- orthorhombic BaO3Ti: r²SCAN calculated least direct gap 3.10 eV [experimental value: BaO3Ti (tetragonal, P4mm): smallest direct gap 3.05 eV (single crystal, 298 K, from k^2 extrapolation, optical absorption edge)]
- Ba3Cu2HgO6 in P4/mmm: HSE06 calculated least direct gap 2.68 eV, calculated band gap with spin-orbit coupling 1.76 eV
- C8H12N6O6 in P21/c: HSE06 calculated least direct gap 1.51 eV, calculated band gap with spin-orbit coupling 1.51 eV
- FKSeZn in P6_3mc: HSE06 calculated least direct gap 3.16 eV, calculated band gap with spin-orbit coupling 3.03 eV, calculated least direct gap with spin-orbit coupling 3.03 eV
- Br6K3NaV in R-3m: HSE06 calculated least direct gap 3.85 eV
- IrMgO6Pt in P-31c: r²SCAN calculated least direct gap 0.42 eV, calculated band gap with spin-orbit coupling 0.25 eV
- HfO5Ti3 in P1: r2SCAN+U calculated least direct gap 0.35 eV
- CuP2Rb2Sc in P-4m2: HSE06 calculated least direct gap 2.05 eV, calculated band gap with spin-orbit coupling 2.02 eV
- BaLaGaO4 in P212121: HSE06 calculated least direct gap 5.66 eV, calculated band gap with spin-orbit coupling 5.63 eV
- Fe5O8Si in P2_1/c: r2SCAN+U calculated least direct gap 1.25 eV
- Br3CsRe6S8 in P2_1/c: r²SCAN calculated least direct gap 1.91 eV, calculated band gap with spin-orbit coupling 1.80 eV
- ClLaPo in P4/nmm: HSE06 calculated least direct gap 0.93 eV, calculated band gap with spin-orbit coupling 0.12 eV, calculated least direct gap with spin-orbit coupling 0.12 eV
- C30H24O4P2 in P-1: r2SCAN+rVV10 calculated least direct gap 4.02 eV
- post-perovskite CaO3Sn: HSE06 calculated least direct gap 4.33 eV, calculated band gap with spin-orbit coupling 4.33 eV, calculated least direct gap with spin-orbit coupling 4.33 eV [experimental value: CaO3Sn (orthorhombic perovskite, Pnma): band gap 4.4 eV]
- GeNd2O5 in P2_1/c: r²SCAN (remark: 4f levels left out) calculated least direct gap 4.64 eV
- Li4NiO7Si2 in P1: HSE06 calculated least direct gap 4.75 eV